Rb4Np3ZrS8 (R-3m, no. 166)
functional: r²SCAN+rVV10
net magnetic moment: 0.00 μB/formula unit

Fe3Sn2 (Pnma, no. 62)
functional: r2SCAN
total magnetization: 7.49 μB per formula unit

LaB3O6 (C2/c)
functional: r2SCAN
total spin moment per formula unit: 0.00 μB

Pu2Ni2Sn (P4/mbm)
functional: LDA
remark: not the ground state
total spin moment: 10.13 μB/formula unit

MnCo2Sn (Fm-3m)
functional: HSEsol
net moment m per formula unit: 6.33 μ_B

La2Mn4Al3GaC2 (I4mm, no. 107)
functional: PBEsol
remark: another spin order may be lower
net magnetic moment: 3.00 μB per formula unit

MnScCl6 (C2)
functional: r²SCAN+U
magnetic moment: 4.0 μB per formula unit

Al2HfO5 (Cmcm, no. 63)
functional: r2SCAN
net magnetic moment: 0.00 μB/formula unit

Sc4CoCu3 (P4/mmm, no. 123)
functional: r²SCAN+rVV10
magnetic moment per formula unit: 0.58 μB

Rb2ZrTe3O12 (R-3m, no. 166)
functional: r2SCAN
total spin moment per formula unit: 0.00 μB

PtNi3 (P63/mmc, no. 194)
functional: r2SCAN
net magnetic moment: 2.83 μB/formula unit

Ca3Cu3ZnAl (Cmc21, no. 36)
functional: r2SCAN
magnetic moment: 0.00 μB per formula unit

Lu2MgSnO6 (P21/c, no. 14)
functional: r2SCAN
total magnetic moment: 0.00 μB/formula unit

Hf2HSe (P4/nmm, no. 129)
functional: r²SCAN+rVV10
magnetic moment: 0.00 μB/formula unit

Ca4ZnCuO6 (C2/m, no. 12)
functional: r2SCAN
remark: another spin order may be lower
total magnetic moment: 1.00 μB/formula unit

WVS3Se (P3m1)
functional: PBE
remark: another spin order may be lower
magnetic moment: 0.76 μB/formula unit

NbCo3 (Fmmm, no. 69)
functional: r2SCAN
remark: another spin order may be lower
magnetic moment per formula unit: 2.99 μB

VRuAs (P-62m, no. 189)
functional: r2SCAN
magnetic moment: 0.00 μB/formula unit

Cs4Ba3Mg10P10 (Immm)
functional: LAK
total spin moment per formula unit: 0.00 μB

CaCoCu2O4 (P4/mmm, no. 123)
functional: mTASK
remark: another spin order may be lower
net moment m per formula unit: 3.08 μ_B

SnZrVTe6 (Cm)
functional: r²SCAN+rVV10
remark: another spin order may be lower
total spin moment: 1.40 μB/formula unit

CN2S2Cl2 (Pbca, no. 61)
functional: r²SCAN+D4
net moment: 0.00 μB/formula unit

Fe7InN2 (Fm-3m, no. 225)
functional: PBEsol+SOC
total spin moment: 15.36 μB/formula unit

Ba4Sc3TcO12 (P4/mmm, no. 123)
functional: r2SCAN
magnetic moment per formula unit: 0.00 μB